{"formula": "Na2SiTe4Zn", "sg": "I-42m", "xc": "r2SCAN+rVV10", "Bader volume averaged over Na sites [Å³]": 10.7, "Bader volume averaged over Zn sites [Å³]": 15.9, "Bader volume averaged over Si sites [Å³]": 15.5, "Bader volume averaged over Te sites [Å³]": 42.5}
{"formula": "Er2PbPd2", "sg": "P4/mbm", "xc": "DFT (r2SCAN)", "closest Pd–Pd contact distance [Å]": 2.77, "first-neighbor distance r(Er–Pd) [Å]": 2.86, "first-neighbor distance r(Pd–Pb) [Å]": 3.08}
{"formula": "Cd3HgS4", "sg": "P-43m", "case": "interstitial H", "xc": "a hydrogen-like model (on r2SCAN+rVV10's band mass)", "remark": "a hydrogen-like estimate", "HSE06 donor charge transition level below the conduction band minimum [eV]": 0.01, "HSE06 energy separation between the deepest defect level and the nearest band edge [eV]": 0.01}
{"formula": "Co2Hf2Ta", "sg": "Immm", "xc": "DFT (r2SCAN)", "E_form [eV atom⁻¹]": -0.2}
{"formula": "Cr3Cs2F12Li", "sg": "R-3m", "xc": "r2SCAN+U", "elastic modulus c11 [GPa]": 114, "elastic modulus c12 [GPa]": 37.8, "elastic modulus c13 [GPa]": 21.2, "elastic modulus c33 [GPa]": 78.4, "elastic modulus c44 [GPa]": 19.2, "elastic modulus c14 [GPa]": -4.6}
{"formula": "Ca2MnO6Ta", "sg": "P21/c", "xc": "hybrid DFT (HSE06)", "largest absolute integrated magnetization in any Mn atomic sphere [Bohr magnetons]": 3.30}
{"formula": "N5PSr9", "sg": "Cm", "xc": "BLYP", "remark": "doubtful: it includes the strain energy of another functional's geometry", "E_form [eV atom⁻¹]": -0.9}
{"formula": "AlScV", "sg": "Imma", "xc": "DFT (r2SCAN)", "magnitude of CQ(V) [MHz]": 3.06, "highest-frequency V NQR line [MHz]": 0.595, "electric field gradient Vzz at Al [×10²¹ V/m²]": 2.90, "ηQ(Al)": 0.57, "magnitude of CQ(Al) [MHz]": 10.3, "highest-frequency Al NQR line [MHz]": 2.92}
{"formula": "CuMo2SbO8", "sg": "C2/c", "xc": "HSE06+SOC", "intrinsic thermopower along the most conductive direction at 900 K [uV/K]": -831, "undoped Seebeck coefficient along the second-best conducting direction at 900 K [uV/K]": -760, "Seebeck coefficient α without doping (third most conductive axis, T = 900 K) [uV/K]": -256}
{"formula": "Bi2N5Sr2Zr10", "sg": "I-4m2", "case": "interstitial He", "xc": "DFT (r2SCAN)", "interstitial helium binding energy [eV]": -0.66, "lattice volume expansion due to a single helium interstitial [Å³]": 4.8, "change in the cell's net magnetic moment due to a single helium interstitial [Bohr magnetons]": 0.00}
{"formula": "Ga5Mn2Sc", "sg": "I4/mmm", "case": "Ga 2p core electrons, reference: gallium, in space group 64", "xc": "DFT (r2SCAN)", "XPS binding energy referenced to EF [eV]": 1116.30, "core-level ΔEb [eV]": -0.10, "initial-state contribution to the core-level shift [eV]": -0.11, "screening correction to the initial-state core-level shift [eV]": 0.02}
{"formula": "As4GeZn2", "sg": "Pnma", "xc": "DFT (r2SCAN)", "elastic modulus c44 [GPa]": 40.7, "elastic modulus c55 [GPa]": 36.5, "elastic modulus c66 [GPa]": 21.8}
{"formula": "La6Se5Zn", "sg": "C2/m", "xc": "r2SCAN+rVV10", "n(Se 4p) per atom summed over filled states": 4.5, "mean energy of the filled selenium 4p states measured from the Fermi level [eV]": -4.25}
{"formula": "FNbO3Tl2", "sg": "I4mm", "case": "-0.5% uniaxial strain along [100]", "xc": "M06-2X", "calculated band gap [eV]": 5.8}
{"formula": "CePtH5", "sg": "Imm2", "xc": "DFT (r2SCAN)", "n(H 1s) per atom summed over filled states": 1.1, "hydrogen 1s band centre (filled states only, valence band top at zero) [eV]": -5.63}
{"formula": "In2Ni8Sb", "sg": "C2/m", "xc": "DFT (r2SCAN)", "E_form [eV atom⁻¹]": 0.0}
{"formula": "tetragonal BH4Na", "sg": "P42/nmc", "xc": "DFT (r2SCAN)", "linear pressure coefficient of Eg [meV/GPa]": -25.8, "calculated volume deformation potential of the band gap aV [eV]": 0.57, "calculated derivative of the smallest direct gap with respect to ln V [eV]": 0.55, "K [GPa]": 22.2, "experimental value": "bulk modulus = 22.2 GPa (tetragonal)"}
{"formula": "C9H18ClNO2", "sg": "P21", "xc": "hybrid DFT (HSE06)", "calculated Eg^dir [eV]": 6.67, "calculated Eg (with SOC) [eV]": 6.65}
{"formula": "HfInIrRu", "sg": "F-43m", "case": "recoil-free γ-ray resonance absorption by iridium-193", "xc": "DFT (r2SCAN)", "iridium isomer shift referenced to metallic iridium [mm/s]": -0.31, "Ir Mössbauer ΔEQ [mm/s]": 0.00}
{"formula": "CuSc3Zn2", "sg": "P4/mmm", "xc": "DFT (r2SCAN)", "real part of the dielectric function at 633 nm": 1.4, "Im(ε) at 633 nm": 14}
{"formula": "double perovskite Ca2NbO6Sc", "xc": "hybrid DFT (HSE06)", "low-frequency dielectric constant": 36}
{"formula": "hexagonal Ga2S3", "case": "Si-on-S substitution", "xc": "r2SCAN, against HSE06's band edges", "donor level below the CBM [eV]": 1.88, "acceptor level above the VBM [eV]": 2.34, "min(ET − EV, EC − ET) for the deepest defect level [eV]": 1.05}
{"formula": "Ti5Cu", "sg": "Cmmm", "xc": "MACE-MPA-0 (machine-learned potential)", "remark": "doubtful: it relaxed to a cell whose proportions differ from the given one's by over 8%", "wavenumber of the lowest-lying optical phonon at the Brillouin zone centre (negative if imaginary) [1/cm]": 41.22}
{"formula": "AgScSn", "sg": "F-43m", "xc": "DFT (r2SCAN)", "PDOS(EF) of scandium 3d orbitals per eV per atom of Sc": 0.27, "PDOS(EF) of silver 4d orbitals per eV per atom of Ag": 0.013, "PDOS(EF) of tin 5s orbitals per eV per atom of Sn": 0.001, "PDOS(EF) of tin 5p orbitals per eV per atom of Sn": 0.057}
{"formula": "BaHfN2", "sg": "P4/nmm", "case": "Ba vacancy defect, in the growth that favours it most", "xc": "r2SCAN with HSE06 band edges", "remark": "further charges may be stable", "defect formation enthalpy with the Fermi energy at midgap [eV]": 2.87}
{"formula": "CrMnSb2", "sg": "P-3m1", "xc": "DFT (r2SCAN)", "intensity reflection coefficient at 450 nm [%]": 45, "intensity reflection coefficient at 550 nm [%]": 45, "intensity reflection coefficient at 633 nm [%]": 45, "intensity reflection coefficient at 650 nm [%]": 46}
{"formula": "Ca2Cu3As4", "sg": "Ibam", "xc": "DFT (r2SCAN)", "imaginary dielectric function ε2 (interband only) at 0.5 eV": 17, "imaginary dielectric function ε2 (interband only) at 0.75 eV": 12, "imaginary dielectric function ε2 (interband only) at 1 eV": 9.8, "imaginary dielectric function ε2 (interband only) at 1.25 eV": 12, "imaginary dielectric function ε2 (interband only) at 1.5 eV": 14, "imaginary dielectric function ε2 (interband only) at 2 eV": 15}
{"formula": "chalcopyrite N2SnZn", "case": "Sn-on-Zn antisite, in equilibrium with the phases into which the crystal would decompose", "xc": "r2SCAN with HSE06 band edges", "remark": "further charges may be stable", "defect formation enthalpy with the Fermi energy at midgap [eV]": -0.64}
{"formula": "AsMgPSi", "sg": "I212121", "case": "As vacancy defect", "xc": "hybrid DFT (HSE06)", "transition level ε(0/1−) measured from the VBM [eV]": 1.17, "transition level ε(0/1−) measured down from the CBM [eV]": 0.72}
{"formula": "Nb2SnZr", "sg": "Cmcm", "xc": "DFT (r2SCAN)", "B0 [GPa]": 139}
{"formula": "V4O7F5", "sg": "P1", "xc": "r2SCAN+U", "effective mass of electrons at an angle of 10° to the crystallographic c axis [m_e]": 1.1, "electron effective mass along a direction 11° from [1−10] [m_e]": 2.2, "electron effective mass along a direction 3° from [110] [m_e]": 12}
{"formula": "NiPt2Sn", "sg": "I4/mmm", "xc": "DFT (r2SCAN)", "small-sphere absorption in water over the 400–700 nm range [μm²/μm³]": 17, "small-sphere absorption in water over the 700–1350 nm range [μm²/μm³]": 4.6}